Simulation summary

1. tetragonal ZnAgCaF6 in P42nm: HSE06 calculated band gap 2.48 eV
2. trigonal Cd2SrCs3Br9 in P-3m1: HSE06 calculated band gap 3.37 eV
3. orthorhombic IrNiCo in Imm2: r²SCAN calculated band gap 0.00 eV
4. Y3Cu2Al in P4/mmm: HSE06 calculated band gap 0.00 eV
5. cubic ordered Mg0.125Cd0.875Te in F-43m, start: r²SCAN: GW (G0W0@r2SCAN) calculated band gap 1.99 eV
6. trigonal ReCl6 (rhenium(VI) chloride) in P-31m, +1% biaxial strain in the (0001) plane: TASK calculated band gap 0.00 eV
7. rhombohedral Au2Mn2O5 in R-3m: r2SCAN+U calculated band gap 0.00 eV
8. orthorhombic TiW3C4 in Cmmm: HSE06 calculated band gap 0.00 eV
9. orthorhombic Ga3NiTi4 in Pmm2: r²SCAN calculated band gap 0.00 eV
10. tetragonal RhTa5 in P4/mmm, -1% biaxial strain in the (001) plane: LDA calculated band gap 0.00 eV
11. rhombohedral Bi4AgTe2 in R3m: r2SCAN+rVV10 calculated band gap 0.00 eV
12. tetragonal PdPt2Fe3 in P4/mmm: PBEsol+SOC calculated band gap 0.00 eV